DFT results

Within PBEsol, trigonal KInMo2O8 (P-3m1, No. 164) is found to have a volume of the unit cell of 212.0 Å³ and a number of atoms in the cell of 12.

monoclinic SrRhBi (P2_1/m, No. 11) was studied in PET-MAD-S 1.6 (machine-learned potential), where its cell volume V equals 181.2 Å³ and its number of atoms in the cell equals 6.